Calculations on AgIBr in P-1 with r²SCAN+rVV10 yield a bulk elastic modulus of 20 GPa. Calculations on C15 ZrFe₂ in Fd3̄m, cubic with r2SCAN meta-GGA yield a bulk elastic modulus of 134 GPa. When ZrFe2 (Fd-3m) is measured, the bulk modulus is 148.2 GPa (C15 Laves, polycrystal, corrected for porosity, ultrasonic pulse-echo). With r2SCAN meta-GGA, we obtain for tetragonal MgAu₅Zn₄ in P4/mmm, tetragonal a bulk elastic modulus of 124 GPa. With r²SCAN+U, we obtain for V2O3F3 in P1 a bulk elastic modulus of 32 GPa.